Calculated properties

According to PBEsol+SOC, a (110) slab of MgNiN (magnesium nickel nitride) (P4/mmm) (t_film = 6.6 Å) has a workfunction of 4.11 eV.
At the r2SCAN meta-GGA level, a (0001) slab of intermetallic Nb2RhAl3 (P63/mmc) (Nb-terminated, with Rh beneath) shows a workfunction of 3.87 eV.
According to r2SCAN meta-GGA, the (010) surface of TiCuIn (Cmcm) (ending in TiIn over Cu) has a workfunction of 4.06 eV.
At the v2-sregTM level, a (100) slab of LaIr2B2C (I4/mmm) (t_film = 7.7 Å) shows a workfunction of 4.14 eV.